Simulation summary

With PET-OMat-S (machine-learned potential), we obtain for Nb2 Pt1 (space group I4/mcm, no. 140) a unit cell volume (12 atoms) of 214.0 Å³.